Simulation summary

alpha-AuTi by rev-vdW-DF2 → formation energy from the elements -0.46 eV per atom
rhombohedral WY$_6$O$_{12}$ (R-3) by WC (remark: doubtful: it includes the strain energy of another functional's geometry) → formation energy from the elements -3.45 eV per atom [experiment: formation enthalpy -6694 kJ/mol]
orthorhombic Zn$_5$Hf$_3$ (Cmcm) by r²SCAN → formation energy from the elements -0.24 eV per atom
BaO8Se2Sr (R-3) by r²SCAN → formation energy from the elements -1.81 eV per atom
tetragonal K$_2$GeBr$_4$ (I4/mmm) by PET-MAD-S 1.6 (machine-learned potential) → formation energy from the elements -1.48 eV per atom
SrCdAsI (R-3m) by r2SCAN+rVV10 → formation energy from the elements -1.20 eV per atom
monoclinic Sc$_4$Sb$_2$Se$_9$ (Cm) by rev-vdW-DF2 → formation energy from the elements -1.22 eV per atom
monoclinic C$_{13}$H$_{14}$ClN$_3$O$_2$ (P2$_1$) by r2SCAN+rVV10 → formation energy from the elements -0.11 eV per atom
monoclinic In$_2$ZnAg$_2$S$_5$ (Cm) by r2SCAN+rVV10 → formation energy from the elements -0.62 eV per atom
hexagonal Dy$_3$Se$_4$O$_{12}$F (P6$_3$mc) by r²SCAN → formation energy from the elements -2.23 eV per atom
tetragonal Y$_3$Si$_2$ (P4/mbm) by r²SCAN → formation energy from the elements -0.78 eV per atom
rhombohedral AuCa$_2$O$_2$Cl (R-3m) by revTPSS (remark: doubtful: it includes the strain energy of another functional's geometry) → formation energy from the elements -2.12 eV per atom
trigonal SnTaZrSe$_6$ (P3m1) by r²SCAN (remark: doubtful: it includes the strain energy of another functional's geometry) → formation energy from the elements -0.93 eV per atom
orthorhombic Li$_4$GeS$_4$ (Pnma) by BLYP → formation energy from the elements -1.16 eV per atom
In2S3 (C2/m) by r²SCAN → formation energy from the elements -0.74 eV per atom [experiment: In2S3 (SOL-A): formation enthalpy -85 kcal/mol (298 K)]
kesterite-type SnCu$_2$MgSe$_4$ by PBEsol+D3 → formation energy from the elements -0.49 eV per atom